When NiFe in R-3m is calculated with SevenNet-l3i5 (machine-learned potential), the unit cell volume (hexagonal axes, Z = 6) is 127.3 Å³.